{"formula": "MoTaNbC3", "sg": "I4mm", "xc": "optB86b-vdW", "electronic DOS in a window of about ±0.2 eV centered on the Fermi energy [states/eV per atom]": 0.387}
{"formula": "rhombohedral GaNH₃I₃", "sg": "R3, no. 146", "xc": "r²SCAN+D4", "mean atomic volume [Å3/atom]": 27.5}
{"formula": "orthorhombic CdPd₂Sr₂", "sg": "Immm, no. 71", "xc": "r²SCAN+rVV10", "mean atomic volume [Å3/atom]": 25.0}
{"formula": "rhombohedral Al₂CuNi", "sg": "R3m, no. 160", "xc": "GGA-PBEsol", "bulk modulus B [GPa]": 125}